Simulation summary

At the r2SCAN+rVV10 with HSE06 band edges level, an indium vacancy (VIn) in MgInAlTe4 [I-4, no. 82] (remark: further charges may be stable) shows a transition level ε(+1/0) measured from the VBM of 0.86 eV, a transition level ε(+1/0) measured down from the CBM of 1.32 eV, a transition level ε(0/-1) measured from the VBM of 1.05 eV, a transition level ε(0/-1) measured down from the CBM of 1.13 eV, a transition level ε(-1/-2) measured from the VBM of 1.44 eV and a transition level ε(-1/-2) measured down from the CBM of 0.74 eV. At the r2SCAN+rVV10 level, MgAuScSiS4 [P1, no. 1] shows a cell volume per atom of 20 Å³/atom. At the LDA level, strontium digallide [P6/mmm, no. 191] shows an electronic DOS in a window of about ±0.2 eV centered on the Fermi energy of 0.451 states/eV per atom and a mean Fermi speed of 5.449 10⁵ m/s. According to r²SCAN, Hf4Pd7Ga6 [Im-3m, no. 229] has a Hf 5d contribution to N(E_F) in states per eV per Hf atom of 1.00, a Pd 4d contribution to N(E_F) in states per eV per Pd atom of 0.33, a Ga 4s contribution to N(E_F) in states per eV per Ga atom of 0.061 and a Ga 4p contribution to N(E_F) in states per eV per Ga atom of 0.22. According to r2SCAN+rVV10, BaCa2Se3 [P-3m1, no. 164] has an abs(C_Q) for Ca of 0.404 MHz and a Ca NQR frequency ν_NQR (highest line) of 0.087 MHz. According to HSE06, an oxygen divacancy (VO–VO) in hafnium zirconate [Pc, no. 7] (an ordered alloy) has a binding energy (positive means attraction) for Fermi level at the host's own trapped hole's level of -0.10 eV, a binding energy (positive means attraction) for E_F at midgap of -0.10 eV, a binding energy (positive means attraction) for E_F at the CBM of 0.32 eV and a binding energy (positive means attraction) for neutral defects of 0.01 eV. According to HSE06, MnCr2MoO8 [Cmmm, no. 65] has a calculated spin-resolved band gap (one channel) of 1.74 eV. According to r2SCAN with spin–orbit coupling, hole carriers in CuAuGa2S4 [I-4, no. 82] (remark: The undoped crystal's own electrons and holes change the coefficient by 10 μV/K or more up to 10¹⁹ per cm³ at 900 K, and the second set's often at heavier doping and lower temperature too. Those values hang on the gap, and on giving electrons and holes the same relaxation time. r2SCAN usually makes a gap too narrow. HSE06 gives these bands a gap of 1.59 eV) has a peak relaxation-time-normalized power factor at 300 K of 11 ×10¹⁰ W/(m K² s), a peak relaxation-time-normalized power factor at 600 K of 33 ×10¹⁰ W/(m K² s) and a peak relaxation-time-normalized power factor at 900 K of 50 ×10¹⁰ W/(m K² s). According to r²SCAN, Pd2CuAl3 [P-3m1] has a lowest ω_opt(Γ) (< 0 if imaginary) of 95.28 cm^-1. According to r²SCAN, K2Ca3F8 [C2/m, no. 12] has an effective hole mass parallel to b of 11 m₀. According to r2SCAN+rVV10, Hg4I [C2/m] has an imaginary dielectric function ε_2 (interband only) at 3 eV of 18 and an imaginary dielectric function ε_2 (interband only) at 5 eV of 4.5. At the PBEsol level, La2TeS [R3m, no. 160] shows a lowest ω_opt(Γ) (< 0 if imaginary) of 106.8 cm^-1.